Simulation summary

PET-OMAD-S (machine-learned potential) predicts that CdCN2 in R-3m (+1.2% shear strain between [11-20] and [1-100]) has a strain-induced change in total energy of 0.171 meV/atom and a shear stress of 0.337 GPa.

PET-MAD-S 1.6+D3(BJ) (machine-learned potential) predicts that post-perovskite MgGeO3 in Cmcm (-2% biaxial strain in the (010) plane) has a strain-induced change in total energy of 11.89 meV/atom and a direction-averaged in-plane stress σ_ip (positive for tension) of -10.90 GPa.

rVV10 gives ε-indium monoselenide ([0001] axis strained uniaxially by +1.6%) a strain-induced change in total energy of 0.757 meV/atom and a σ (uniaxial, tension positive) of 0.447 GPa.

DFT (LDA) gives LiNbO3-type ZnGeO3 in R3c (-2.4% biaxial strain in the (11-20) plane, other dimensions held) a strain-induced change in total energy of 17.29 meV/atom and a direction-averaged in-plane stress σ_ip (positive for tension) of -12.92 GPa.

PET-OMAD-S (machine-learned potential) predicts that chalcopyrite silver indium selenide ([110] axis strained uniaxially by -4.5%) has a strain-induced change in total energy of 6.981 meV/atom and a σ (uniaxial, tension positive) of -1.754 GPa.

SevenNet-0 (machine-learned potential) gives L21 NbRu₂Al (+1.6% strain along [001], no Poisson relaxation) a strain-induced change in total energy of 3.201 meV/atom and a σ (uniaxial, tension positive) of 4.231 GPa.

DFT (LDA) predicts that monoclinic Cu₂ZnGeS₃Te in Cm (strained +4.5% in shear between [001] and [010]) has a strain-induced change in total energy of 4.769 meV/atom and a shear stress of 1.732 GPa.

PET-OMat-S (machine-learned potential) predicts that tetragonal NaTbO₂ in I4₁/amd (biaxially strained by +0.5% in the (001) plane) has a strain-induced change in total energy of 0.475 meV/atom and a direction-averaged in-plane stress σ_ip (positive for tension) of 1.074 GPa.

MACE-MPA-0 (machine-learned potential) predicts that rhombohedral Sn₃Si₂ in R3̄m ((0001) in-plane biaxial strain of +2%, no out-of-plane cell relaxation) has a strain-induced change in total energy of 8.327 meV/atom and a direction-averaged in-plane stress σ_ip (positive for tension) of 2.152 GPa.

PET-OMat-S (machine-learned potential) gives tetragonal LiAgGa₂Te₄ in I4̄ ([110] axis strained uniaxially by +3.6%) a strain-induced change in total energy of 4.425 meV/atom and a σ (uniaxial, tension positive) of 1.219 GPa.

PET-OMat-S (machine-learned potential) predicts that Ca2H3Br in P-3m1 (+1.6% uniaxial strain along [0001], other dimensions held) has a strain-induced change in total energy of 1.058 meV/atom and a σ (uniaxial, tension positive) of 1.413 GPa.

DFT (r2SCAN) predicts that rhombohedral InAlO₃ in R3m (biaxially strained by -3.6% in the (112̄0) plane) has a strain-induced change in total energy of 29.09 meV/atom and a direction-averaged in-plane stress σ_ip (positive for tension) of -11.37 GPa.

PET-OMat-S (machine-learned potential) gives tetragonal FeCo₂Ga₄ in I4/mmm (biaxially strained by -2.4% in the (001) plane) a strain-induced change in total energy of 8.687 meV/atom and a direction-averaged in-plane stress σ_ip (positive for tension) of -4.188 GPa.

DFT (PBEsol) predicts that monoclinic InGaAl₄N₃P₃ in Cm (+3% strain along [100], no Poisson relaxation) has a strain-induced change in total energy of 8.460 meV/atom and a σ (uniaxial, tension positive) of 5.620 GPa.

PET-OMAD-S (machine-learned potential) predicts that trigonal Pb₅SnSe₆ in P3̄m1 ([0001] axis strained uniaxially by +2%) has a strain-induced change in total energy of 1.065 meV/atom and a σ (uniaxial, tension positive) of 0.609 GPa.

PET-OMAD-S (machine-learned potential) gives trigonal SnSi₃ in P3̄m1 ([0001] axis strained uniaxially by +4.5%) a strain-induced change in total energy of 18.78 meV/atom and a σ (uniaxial, tension positive) of 5.613 GPa.

SCAN+rVV10 predicts that rhombohedral GaAlN₂ in R3̄m (+2.25% strain along [0001], no Poisson relaxation) has a strain-induced change in total energy of 8.702 meV/atom and a σ (uniaxial, tension positive) of 14.54 GPa.

DFT (LDA) gives chalcopyrite-type zinc germanium phosphide (strained +2.25% in shear between [100] and [001]) a strain-induced change in total energy of 2.111 meV/atom and a shear stress of 1.551 GPa.

PET-OMAD-S+D3(BJ) (machine-learned potential) gives 2H-WS2 in P63/mmc (-3% uniaxial strain along [1-100]) a strain-induced change in total energy of 12.06 meV/atom and a σ (uniaxial, tension positive) of -7.917 GPa.

MEAM (force field) predicts that orthorhombic Mn₃Co₂Ni₇ in Pmmm ([100] axis strained uniaxially by -0.75%) has a strain-induced change in total energy of 0.268 meV/atom and a σ (uniaxial, tension positive) of -1.003 GPa.

MACE-MPA-0 (machine-learned potential) gives monoclinic TaNbAs₄ in Cm (+3% strain along [001], no Poisson relaxation) a strain-induced change in total energy of 11.39 meV/atom and a σ (uniaxial, tension positive) of 6.506 GPa.

EAM (force field) predicts that tetragonal Ti₆MoFe in I4/mmm ([001] axis strained uniaxially by +1.5%) has a strain-induced change in total energy of 0.311 meV/atom and a σ (uniaxial, tension positive) of 0.357 GPa.

MACE-MPA-0 (machine-learned potential) gives monoclinic BaSiP₂O₈ in C2/m (biaxially strained by -2.4% in the (001) plane) a strain-induced change in total energy of 12.28 meV/atom and a direction-averaged in-plane stress σ_ip (positive for tension) of -6.505 GPa.

r2SCAN+SOC predicts that CdN6 in C2 (+1.2% uniaxial strain along [100]) has a strain-induced change in total energy of 0.171 meV/atom and a σ (uniaxial, tension positive) of 0.344 GPa.